Computed values

At the r²SCAN with HSE06 band edges level, the Be self-interstitial in CdBeS$_{2}$ in Pna2$_{1}$, #33 shows a zero-phonon line (ZPL) for hole capture at q = +1 of 2.33 eV, a Franck–Condon shift for hole capture at charge +1 of 0.84 eV, a mean energy of the phonons coupled to hole capture by a centre of charge +1 of 43 meV, a lower bound on the electron–phonon coupling strength (Huang–Rhys S) for hole capture at defect charge +1 of 19.5, a classical barrier for nonradiative hole capture in charge state +1 of 0.66 eV and a free-to-bound emission peak (radiative hole capture, initial q = +1) of 1.49 eV.

According to r²SCAN+rVV10 with HSE06 band edges, Sn on the Sb site in L-antimony(III) oxide fluoride in Pnma, #62 has a zero-phonon transition energy for electron capture by the q = 0 defect of 3.00 eV, a reorganisation energy λ for electron capture by a centre of charge 0 of 1.12 eV, a mean phonon energy ħω for electron capture at q = 0 of 52 meV, a HR factor S, lower limit (e⁻ capture, charge state 0) of 21.6, a classical barrier for nonradiative electron capture in the 0 charge state of 0.80 eV and an emission peak energy for radiative electron capture in charge state 0 of 1.89 eV.

According to r²SCAN with HSE06 band edges, N on the O site in Rb$_{2}$Na$_{3}$ReO$_{6}$ in C2/m, #12 (Wyckoff position 8j (0.22, 0.37, 0.7)) has a zero-phonon line (ZPL) for hole capture at q = -1 of 2.07 eV, a Franck–Condon shift for hole capture at charge -1 of 1.05 eV, a mean energy of the phonons coupled to hole capture by a centre of charge -1 of 36 meV, a lower bound on the electron–phonon coupling strength (Huang–Rhys S) for hole capture at defect charge -1 of 29.3, a classical barrier for nonradiative hole capture in charge state -1 of 0.25 eV and a free-to-bound emission peak (radiative hole capture, initial q = -1) of 1.03 eV.

At the r²SCAN with HSE06 band edges level, Sr vacancy in SrBi6O4(PO4)4 in P-1 shows a zero-phonon transition energy for electron capture by the q = -1 defect of 3.89 eV, a reorganisation energy λ for electron capture by a centre of charge -1 of 1.47 eV, a mean phonon energy ħω for electron capture at q = -1 of 66 meV, a classical barrier for nonradiative electron capture in the -1 charge state of 1.00 eV, an emission peak energy for radiative electron capture in charge state -1 of 2.42 eV and an emission bandwidth at room temperature for electron capture by a center of charge -1 of 0.79 eV.

At the r²SCAN+rVV10 with HSE06 band edges level, Cr on the Cd site in HgCd$_{3}$S$_{4}$ in P-43m, #215 shows a zero-phonon line (ZPL) for hole capture at q = 0 of 1.05 eV, a Franck–Condon shift for hole capture at charge 0 of 0.31 eV, a mean energy of the phonons coupled to hole capture by a centre of charge 0 of 29 meV, a lower bound on the electron–phonon coupling strength (Huang–Rhys S) for hole capture at defect charge 0 of 10.6, a classical barrier for nonradiative hole capture in charge state 0 of 0.44 eV and a free-to-bound emission peak (radiative hole capture, initial q = 0) of 0.74 eV.

At the r²SCAN+rVV10 with HSE06 band edges level, O on Sb's site in CdSnSbP in Cc shows a zero-phonon transition energy for electron capture by the q = 0 defect of 0.34 eV, a reorganisation energy λ for electron capture by a centre of charge 0 of 0.21 eV, a mean phonon energy ħω for electron capture at q = 0 of 21 meV, a HR factor S, lower limit (e⁻ capture, charge state 0) of 9.9 and a classical barrier for nonradiative electron capture in the 0 charge state of 0.02 eV.

According to r²SCAN with HSE06 band edges, interstitial V in columbite-type MgV2O6 in Pbcn (remark: further charges may be stable) has a zero-phonon line (ZPL) for hole capture at q = +4 of 2.05 eV, a Franck–Condon shift for hole capture at charge +4 of 0.78 eV, a mean energy of the phonons coupled to hole capture by a centre of charge +4 of 73 meV, a lower bound on the electron–phonon coupling strength (Huang–Rhys S) for hole capture at defect charge +4 of 10.7, a classical barrier for nonradiative hole capture in charge state +4 of 0.52 eV and a free-to-bound emission peak (radiative hole capture, initial q = +4) of 1.27 eV.

According to r²SCAN with HSE06 band edges, N on the O site in GaAl$_{3}$O$_{6}$ in P-1, #2 (crystallographic site 2i, (x, y, z) = (0.26, 0.51, 0.0)) has a zero-phonon line (ZPL) for hole capture at q = -1 of 3.30 eV, a Franck–Condon shift for hole capture at charge -1 of 1.15 eV, a mean energy of the phonons coupled to hole capture by a centre of charge -1 of 76 meV, a lower bound on the electron–phonon coupling strength (Huang–Rhys S) for hole capture at defect charge -1 of 15.1, a classical barrier for nonradiative hole capture in charge state -1 of 1.01 eV and a free-to-bound emission peak (radiative hole capture, initial q = -1) of 2.15 eV.

According to r²SCAN with HSE06 band edges, a vacancy on the O sublattice in dmitryivanovite (calcium monoaluminate) (atomic position 4e: 0.49, 0.66, 0.56) (remark: further charges may be stable) has a zero-phonon line (ZPL) for hole capture at q = 0 of 3.39 eV, a Franck–Condon shift for hole capture at charge 0 of 1.51 eV, a mean energy of the phonons coupled to hole capture by a centre of charge 0 of 66 meV, a lower bound on the electron–phonon coupling strength (Huang–Rhys S) for hole capture at defect charge 0 of 22.8, a classical barrier for nonradiative hole capture in charge state 0 of 0.59 eV and a free-to-bound emission peak (radiative hole capture, initial q = 0) of 1.88 eV.

At the r²SCAN with HSE06 band edges level, Mg on the Y site in YOF (yttrium oxide fluoride) in P2$_{1}$/c, #14 shows a zero-phonon transition energy for electron capture by the q = 0 defect of 5.45 eV, a reorganisation energy λ for electron capture by a centre of charge 0 of 1.11 eV, a mean phonon energy ħω for electron capture at q = 0 of 54 meV, a HR factor S, lower limit (e⁻ capture, charge state 0) of 20.7, a classical barrier for nonradiative electron capture in the 0 charge state of 4.22 eV and an emission peak energy for radiative electron capture in charge state 0 of 4.34 eV.

At the r²SCAN+rVV10 with HSE06 band edges level, a vacancy on the As sublattice in chalcopyrite MgSnAs$_{2}$ shows a zero-phonon line (ZPL) for hole capture at q = -1 of 0.77 eV, a Franck–Condon shift for hole capture at charge -1 of 0.22 eV, a mean energy of the phonons coupled to hole capture by a centre of charge -1 of 14 meV, a lower bound on the electron–phonon coupling strength (Huang–Rhys S) for hole capture at defect charge -1 of 15.9, a classical barrier for nonradiative hole capture in charge state -1 of 0.34 eV and a free-to-bound emission peak (radiative hole capture, initial q = -1) of 0.55 eV.

At the r²SCAN+rVV10 with HSE06 band edges level, Cl on the O site in Au$_{2}$O(SeO$_{3}$)$_{2}$ in Pba2, #32 (Wyckoff site 2a, x = 0, y = 0, z = 0.69) shows a zero-phonon line (ZPL) for hole capture at q = 0 of 1.90 eV, a Franck–Condon shift for hole capture at charge 0 of 0.40 eV, a mean energy of the phonons coupled to hole capture by a centre of charge 0 of 62 meV, a lower bound on the electron–phonon coupling strength (Huang–Rhys S) for hole capture at defect charge 0 of 6.5, a classical barrier for nonradiative hole capture in charge state 0 of 1.40 eV and a free-to-bound emission peak (radiative hole capture, initial q = 0) of 1.50 eV.

At the r²SCAN with HSE06 band edges level, C on the O site in BaWO$_{4}$ (barium tungsten oxide) in P2$_{1}$/c, #14 (atomic position 4e: 0.22, 0.73, 0.55) (remark: further charges may be stable) shows a zero-phonon line (ZPL) for hole capture at q = +1 of 2.58 eV, a Franck–Condon shift for hole capture at charge +1 of 1.22 eV, a mean energy of the phonons coupled to hole capture by a centre of charge +1 of 69 meV, a free-to-bound emission peak (radiative hole capture, initial q = +1) of 1.36 eV and a FWHM at room temperature of the luminescence from hole capture by a centre of charge +1 of 0.73 eV.

According to r²SCAN with HSE06 band edges, a Ge vacancy in kesterite-type Ag₂GeS₄Zn (remark: further charges may be stable) has a zero-phonon transition energy for electron capture by the q = +1 defect of 1.33 eV, a reorganisation energy λ for electron capture by a centre of charge +1 of 0.74 eV, a mean phonon energy ħω for electron capture at q = +1 of 21 meV, a classical barrier for nonradiative electron capture in the +1 charge state of 0.12 eV, an emission peak energy for radiative electron capture in charge state +1 of 0.59 eV and an emission bandwidth at room temperature for electron capture by a center of charge +1 of 0.47 eV.

At the r²SCAN with HSE06 band edges level, the N self-interstitial in Sr$_{3}$BN$_{3}$ in P4/mmm, #123 shows a zero-phonon line (ZPL) for hole capture at q = -1 of 0.74 eV, a Franck–Condon shift for hole capture at charge -1 of 0.60 eV, a mean energy of the phonons coupled to hole capture by a centre of charge -1 of 82 meV, a lower bound on the electron–phonon coupling strength (Huang–Rhys S) for hole capture at defect charge -1 of 7.4 and a classical barrier for nonradiative hole capture in charge state -1 of 0.01 eV.

According to r²SCAN+rVV10 with HSE06 band edges, In on the As site in Ca$_{3}$In$_{2}$As$_{4}$ in Pnnm, #58 (4g site at (0.23, 0.83, 0)) has a zero-phonon line (ZPL) for hole capture at q = -1 of 0.46 eV, a Franck–Condon shift for hole capture at charge -1 of 0.16 eV, a mean energy of the phonons coupled to hole capture by a centre of charge -1 of 20 meV, a lower bound on the electron–phonon coupling strength (Huang–Rhys S) for hole capture at defect charge -1 of 8.0, a classical barrier for nonradiative hole capture in charge state -1 of 0.14 eV and a free-to-bound emission peak (radiative hole capture, initial q = -1) of 0.30 eV.

According to r²SCAN with HSE06 band edges, Li on the Sr site in Sr$_{2}$MgTeO$_{6}$ in C2/m, #12 has a zero-phonon transition energy for electron capture by the q = 0 defect of 3.51 eV, a reorganisation energy λ for electron capture by a centre of charge 0 of 1.16 eV, a mean phonon energy ħω for electron capture at q = 0 of 57 meV, a HR factor S, lower limit (e⁻ capture, charge state 0) of 20.3, a classical barrier for nonradiative electron capture in the 0 charge state of 1.19 eV and an emission peak energy for radiative electron capture in charge state 0 of 2.35 eV.

At the r²SCAN with HSE06 band edges level, B vacancy in HoMoB4 in Pbam (site 4h at 0.21 0.81 0.5) (remark: further charges may be stable) shows a zero-phonon line (ZPL) for hole capture at q = 0 of 0.27 eV, a Franck–Condon shift for hole capture at charge 0 of 0.10 eV, a mean energy of the phonons coupled to hole capture by a centre of charge 0 of 46 meV, a lower bound on the electron–phonon coupling strength (Huang–Rhys S) for hole capture at defect charge 0 of 2.2 and a classical barrier for nonradiative hole capture in charge state 0 of 0.08 eV.

At the r²SCAN+rVV10 with HSE06 band edges level, Se vacancy in Cu2Al2Te3Se in C2 shows a zero-phonon line (ZPL) for hole capture at q = -1 of 1.29 eV, a Franck–Condon shift for hole capture at charge -1 of 0.13 eV, a mean energy of the phonons coupled to hole capture by a centre of charge -1 of 21 meV, a lower bound on the electron–phonon coupling strength (Huang–Rhys S) for hole capture at defect charge -1 of 6.4, a classical barrier for nonradiative hole capture in charge state -1 of 2.50 eV and a free-to-bound emission peak (radiative hole capture, initial q = -1) of 1.16 eV.

At the HSE06 hybrid DFT level, a H interstitial defect in HfTiO$_{4}$ (hafnium titanate) in P-1, #2 (remark: further charges may be stable) shows a zero-phonon line (ZPL) for hole capture at q = 0 of 3.85 eV, a Franck–Condon shift for hole capture at charge 0 of 0.95 eV, a mean energy of the phonons coupled to hole capture by a centre of charge 0 of 84 meV, a lower bound on the electron–phonon coupling strength (Huang–Rhys S) for hole capture at defect charge 0 of 11.3, a classical barrier for nonradiative hole capture in charge state 0 of 2.21 eV and a free-to-bound emission peak (radiative hole capture, initial q = 0) of 2.90 eV.

At the r²SCAN with HSE06 band edges level, B vacancy in B6O in R-3m (site 18h at 0.16 0.84 0.14) shows a zero-phonon line (ZPL) for hole capture at q = -1 of 1.47 eV, a Franck–Condon shift for hole capture at charge -1 of 0.31 eV, a mean energy of the phonons coupled to hole capture by a centre of charge -1 of 94 meV, a lower bound on the electron–phonon coupling strength (Huang–Rhys S) for hole capture at defect charge -1 of 3.3, a classical barrier for nonradiative hole capture in charge state -1 of 1.07 eV and a free-to-bound emission peak (radiative hole capture, initial q = -1) of 1.16 eV.

At the r²SCAN+rVV10 with HSE06 band edges level, Br on the Se site in RbAgSe$_{4}$ in P2$_{1}$2$_{1}$2$_{1}$, #19 (Wyckoff site 4a, x = 0.19, y = 0.86, z = 0.1) shows a zero-phonon line (ZPL) for hole capture at q = -1 of 0.97 eV, a Franck–Condon shift for hole capture at charge -1 of 0.46 eV, a mean energy of the phonons coupled to hole capture by a centre of charge -1 of 7 meV, a lower bound on the electron–phonon coupling strength (Huang–Rhys S) for hole capture at defect charge -1 of 68.4, a classical barrier for nonradiative hole capture in charge state -1 of 0.15 eV and a free-to-bound emission peak (radiative hole capture, initial q = -1) of 0.52 eV.

At the r²SCAN+rVV10 with HSE06 band edges level, Fe on the Sr site in Sr$_{4}$BiI$_{5}$ in C2/m, #12 (crystallographic site 4i, (x, y, z) = (0.5, 0, 0.76)) shows a zero-phonon line (ZPL) for hole capture at q = -1 of 1.32 eV, a Franck–Condon shift for hole capture at charge -1 of 0.35 eV, a mean energy of the phonons coupled to hole capture by a centre of charge -1 of 16 meV, a lower bound on the electron–phonon coupling strength (Huang–Rhys S) for hole capture at defect charge -1 of 21.9, a classical barrier for nonradiative hole capture in charge state -1 of 0.67 eV and a free-to-bound emission peak (radiative hole capture, initial q = -1) of 0.97 eV.

At the r²SCAN with HSE06 band edges level, Al on the Ti site in CaTiSiO$_{5}$ (calcium titanosilicate) in C2/c, #15 shows a zero-phonon transition energy for electron capture by the q = 0 defect of 3.47 eV, a reorganisation energy λ for electron capture by a centre of charge 0 of 1.57 eV, a mean phonon energy ħω for electron capture at q = 0 of 70 meV, a HR factor S, lower limit (e⁻ capture, charge state 0) of 22.3, a classical barrier for nonradiative electron capture in the 0 charge state of 0.57 eV and an emission peak energy for radiative electron capture in charge state 0 of 1.90 eV.

According to r²SCAN with HSE06 band edges, a vacancy on the S sublattice in HgBeS$_{2}$ in I-42d, #122 (remark: further charges may be stable) has a zero-phonon line (ZPL) for hole capture at q = +1 of 1.46 eV, a Franck–Condon shift for hole capture at charge +1 of 1.35 eV, a mean energy of the phonons coupled to hole capture by a centre of charge +1 of 10 meV, a lower bound on the electron–phonon coupling strength (Huang–Rhys S) for hole capture at defect charge +1 of 138.8 and a classical barrier for nonradiative hole capture in charge state +1 of 0.00 eV.

At the DD-RSH-CAM level, Li on the Sr site in Sr$_{3}$Ga$_{4}$O$_{9}$ in P-1, #2 (crystallographic site 2i, (x, y, z) = (0.06, 0.05, 0.19)) shows a zero-phonon transition energy for electron capture by the q = 0 defect of 3.73 eV, a reorganisation energy λ for electron capture by a centre of charge 0 of 1.31 eV, a mean phonon energy ħω for electron capture at q = 0 of 53 meV, a HR factor S, lower limit (e⁻ capture, charge state 0) of 24.5, a classical barrier for nonradiative electron capture in the 0 charge state of 1.12 eV and an emission peak energy for radiative electron capture in charge state 0 of 2.42 eV.

According to HSE06 hybrid DFT, the Ti self-interstitial in tetragonal lead(II) titanate has a zero-phonon transition energy for electron capture by the q = +4 defect of 1.57 eV, a reorganisation energy λ for electron capture by a centre of charge +4 of 1.08 eV, a mean phonon energy ħω for electron capture at q = +4 of 38 meV and a classical barrier for nonradiative electron capture in the +4 charge state of 0.06 eV.

According to r²SCAN with HSE06 band edges, interstitial S in MgS in R3m has a zero-phonon line (ZPL) for hole capture at q = -2 of 2.78 eV, a Franck–Condon shift for hole capture at charge -2 of 0.92 eV, a free-to-bound emission peak (radiative hole capture, initial q = -2) of 1.85 eV and a FWHM at room temperature of the luminescence from hole capture by a centre of charge -2 of 0.54 eV.

According to r²SCAN with HSE06 band edges, Dy on the Ag site in Ag$_{2}$GaAlO$_{4}$ in P-3m1, #164 (remark: further charges may be stable) has a zero-phonon line (ZPL) for hole capture at q = +1 of 1.99 eV, a Franck–Condon shift for hole capture at charge +1 of 0.27 eV, a mean energy of the phonons coupled to hole capture by a centre of charge +1 of 76 meV, a lower bound on the electron–phonon coupling strength (Huang–Rhys S) for hole capture at defect charge +1 of 3.6, a classical barrier for nonradiative hole capture in charge state +1 of 2.71 eV and a free-to-bound emission peak (radiative hole capture, initial q = +1) of 1.71 eV.

At the r²SCAN with HSE06 band edges level, Al on the Te site in TeSeO$_{4}$ in Cc, #9 (remark: further charges may be stable) shows a zero-phonon line (ZPL) for hole capture at q = -3 of 2.48 eV, a Franck–Condon shift for hole capture at charge -3 of 0.78 eV, a mean energy of the phonons coupled to hole capture by a centre of charge -3 of 57 meV, a classical barrier for nonradiative hole capture in charge state -3 of 0.93 eV, a free-to-bound emission peak (radiative hole capture, initial q = -3) of 1.70 eV and a FWHM at room temperature of the luminescence from hole capture by a centre of charge -3 of 0.56 eV.

According to r²SCAN with HSE06 band edges, La on the Sr site in SrWO$_{4}$ (strontium tungsten oxide) in P4/nbm, #125 (remark: further charges may be stable) has a zero-phonon line (ZPL) for hole capture at q = 0 of 4.24 eV, a Franck–Condon shift for hole capture at charge 0 of 1.02 eV, a mean energy of the phonons coupled to hole capture by a centre of charge 0 of 82 meV, a lower bound on the electron–phonon coupling strength (Huang–Rhys S) for hole capture at defect charge 0 of 12.4, a classical barrier for nonradiative hole capture in charge state 0 of 2.53 eV and a free-to-bound emission peak (radiative hole capture, initial q = 0) of 3.22 eV.

At the r²SCAN with HSE06 band edges level, C on the N site in 3C-aluminium nitride shows a zero-phonon transition energy for electron capture by the q = 0 defect of 2.46 eV, a reorganisation energy λ for electron capture by a centre of charge 0 of 0.65 eV, a mean phonon energy ħω for electron capture at q = 0 of 81 meV and an emission peak energy for radiative electron capture in charge state 0 of 1.81 eV.